Simulation summary

compound & space group & system & theory & result \\
\hline
La2Cu2O5 & No. 55 & neutral vacant Cu site, Cu-rich limit & r²SCAN & formation energy before relaxation 2.88 eV; total magnetic moment change ΔM 1 μB \\
ordered ZnTe0.25Se0.5S0.25 & No. 121 & neutral vacant S site, S-rich limit & r²SCAN & formation energy before relaxation 4.48 eV; total magnetic moment change ΔM 0.0 μB \\
Tb2BiO2 & No. 139 & neutral vacant Bi site, Bi-rich limit & r²SCAN & formation energy before relaxation 1.65 eV \\
BaGa4O7 & No. 176 & neutral vacant Ba site, Ba-rich limit & r²SCAN & formation energy before relaxation 11.32 eV; total magnetic moment change ΔM 2 μB \\
BaTa2O6 & No. 162 & neutral vacant Ba site, Ba-rich limit & r²SCAN & formation energy before relaxation 12.67 eV \\
Cu2Au6Al & Fmmm & neutral Au vacancy, site 8h at 0 0.35 0, Au-rich & r²SCAN & formation energy before relaxation 0.74 eV; total magnetic moment change ΔM 0.0 μB \\
Sr3Pt2In2 & No. 57 & neutral vacant In site, indium-rich environment, lattice site 4d at (x, y, z) = (0.36, 0.9, 0.25) & r²SCAN & formation energy before relaxation 1.89 eV; total magnetic moment change ΔM 0.0 μB \\
Ti5C4N & No. 71 & neutral vacant Ti site, Wyckoff position 4i (0, 0, 0.4), Ti-rich limit & r²SCAN & formation energy before relaxation 8.14 eV; total magnetic moment change ΔM 0.0 μB \\
Ti8ON7 & No. 225 & neutral vacant Ti site, 24e site (0.26, 0, 0), under Ti-rich conditions & r²SCAN & formation energy before relaxation 3.27 eV; total magnetic moment change ΔM 0.0 μB \\
HfNiAl & No. 189 & neutral vacant Hf site, Hf-rich limit & r²SCAN & formation energy before relaxation 4.06 eV \\
thiospinel CuIr2S4 & Fd-3m & neutral S vacancy, S-rich & r²SCAN & formation energy before relaxation 3.09 eV; total magnetic moment change ΔM 0.0 μB \\
CsCl-type TiRu & - & neutral vacant Ti site, Ti-rich limit & r²SCAN & formation energy before relaxation 4.39 eV; total magnetic moment change ΔM 0.0 μB \\
SrCa6Ir & No. 15 & neutral vacant Sr site, Sr-rich limit & r²SCAN & formation energy before relaxation 0.91 eV \\
WFe4Pt5 & P4/mmm & neutral Fe vacancy, site 2g at 0 0 0.4, Fe-rich & r²SCAN & formation energy before relaxation 1.67 eV; total magnetic moment change ΔM 2.7 μB \\
Sr(NO3)2 & Pa-3 & neutral O vacancy, O-rich & r²SCAN & formation energy before relaxation 1.60 eV; total magnetic moment change ΔM 0.0 μB \\
ZrMo2O8 & No. 12 & neutral vacant O site, Wyckoff position 4i (0.39, 0, 0.63), O-rich limit & r2SCAN+rVV10 & formation energy before relaxation 4.97 eV; total magnetic moment change ΔM 2 μB \\